We ran r²SCAN on 6H-perovskite Ba3ZnSb2O9 and found that its specific heat capacity at room temperature is 0.362 J g⁻¹ K⁻¹.